With MS-B86bl, we obtain for ScHf4Fe5 (P4/mmm) a unit cell volume (Z = 1) of 151.4 Å³.

Calculations on CoNiB2 (#12) with GGA-PBEsol yield a cell volume of 123.3 Å³ and a number of atoms in the cell of 16.

With GGA-PBE, we obtain for Mg6Cu16Si7-type Zr6Ni16Ge7 a volume of the unit cell (116 atoms) of 1580 Å³.

Calculations on Bi2In4O9 (#55) with r²SCAN yield a cell volume (30 atoms) of 465.0 Å³.

Calculations on AlSb (F-43m) with GGA-PBEsol yield a cell volume V of 233.2 Å³ and a number of atoms in the cell of 8.

Calculations on Gd2TiAlO6 (#225) with GGA-PBEsol yield a volume of the unit cell of 433.9 Å³ and a number of atoms in the cell of 40.

Calculations on CaZn5 (#191) with PET-OMAD-S (machine-learned potential) yield a unit cell volume of 100.2 Å³ and a number of atoms in the cell of 6.

Calculations on Nb2Ir3Co3 (#187) with r²SCAN yield a volume of the conventional unit cell of 110.3 Å³ and a number of formula units Z of 1.

Calculations on KNpSnCl6 (P-31c) with r2SCAN+U yield a unit-cell volume (18 atoms) of 609.1 Å³.

Calculations on Ni2AsBr (#187) with r²SCAN yield a volume of the unit cell of 65.58 Å³ and a number of formula units Z of 1.

With GGA-PBEsol, we obtain for Sr3Ti2ZrO9 (#164) a cell volume V of 187.7 Å³ and a number of atoms in the cell of 15.

Calculations on V2CrIr9 (#123) with HSE yield a volume of the conventional unit cell of 164.3 Å³ and a number of formula units Z of 1.

With PET-OMat-S (machine-learned potential), we obtain for LiNbO3-type zinc metastannate (#161) a cell volume (hexagonal axes, Z = 6) of 352.5 Å³ and a volume per atom of 11.75 Å³.

Calculations on AlB7As8 (#42) with GFN1-xTB (tight binding) (remark: doubtful: it relaxed to a cell whose proportions differ from the given one's by over 8%) yield a unit-cell volume (64 atoms) of 1091 Å³.

Calculations on bcc ruthenium metal with DFT-LDA yield a cell volume (2 atoms) of 27.27 Å³.

With PBEsol+D3, we obtain for Ga2SiTe (I-42d) a cell volume of 405.2 Å³ and a number of formula units Z of 4.

With GGA-PBEsol, we obtain for BaMg2Si2 (#139) a cell volume (10 atoms) of 232.2 Å³ and a volume per atom of 23.22 Å³.

Calculations on kesterite-type CZTSe with GGA-PBE yield a cell volume V (Z = 2) of 383.8 Å³.

With r²SCAN, we obtain for Tl3ZnF5 (#215) a unit cell volume (9 atoms) of 188.9 Å³.

Calculations on Ca2CdZnO4 (P4/mmm) with SevenNet-l3i5 (machine-learned potential) yield a volume of the conventional unit cell of 104.7 Å³ and a number of atoms in the cell of 8.

Calculations on Mn5Co8Ge3 (#221) with r²SCAN yield a unit-cell volume of 183.8 Å³ and a number of atoms in the cell of 16.

Calculations on BaNi4PbSi2 (#187) with GGA-PBEsol yield a unit-cell volume of 135.2 Å³, a number of formula units Z of 1 and a volume per atom of 16.90 Å³.

Calculations on Mg4CdSnS6 (#10) with GGA-PBEsol yield a volume of the unit cell of 226.9 Å³ and a number of atoms in the cell of 12.

With r²SCAN, we obtain for Ca2Be7N6 (#146) a volume of the conventional unit cell (hexagonal axes, Z = 3) of 392.9 Å³.

Calculations on Rb2ScAlF4Cl4 (#139) with r²SCAN yield a volume of the conventional unit cell of 506.1 Å³ and a number of formula units Z of 2.

Calculations on palladium chloride (PdCl2) (#10) with HSE06+D3 yield a unit-cell volume of 74.61 Å³ and a number of formula units Z of 1.

With r²SCAN, we obtain for CdSc2CSn (P4/mmm) a conventional cell volume of 94.11 Å³ and a number of formula units Z of 1.

With r²SCAN, we obtain for SrPb2UO8 (#65) a unit cell volume of 368.9 Å³ and a number of atoms in the cell of 24.

Calculations on TaNbO5 (#26) with SevenNet-0 (machine-learned potential) yield a volume of the conventional unit cell of 261.5 Å³ and a number of formula units Z of 2.

Calculations on Hf12SeS2 (#148) with r²SCAN yield a unit cell volume (hexagonal axes) of 949.5 Å³ and a number of atoms in the cell of 45.

With r²SCAN, we obtain for Y4ScN4 (#87) a cell volume of 285.1 Å³ and a number of formula units Z of 2.

Calculations on BaCu2O2 (#141) with PET-MAD-S 1.6+D3(BJ) (machine-learned potential) yield a unit cell volume (Z = 4) of 323.5 Å³.